Computed values

| Compound | Symmetry | Method | Result |
|---|---|---|---|
| antiperovskite tetramanganese nitride | Pm$\bar{3}$m, cubic | r2SCAN meta-GGA | modulus of rigidity 92 GPa; modulus of elasticity in tension 224 GPa |
| Na17Al5O16 | Cm | r2SCAN meta-GGA | modulus of rigidity 38.7 GPa; modulus of elasticity in tension 97.2 GPa; Poisson's ratio σ 0.26; ρ 2.58 g cm⁻³; bulk modulus 66.3 GPa; universal anisotropic index 0.05 |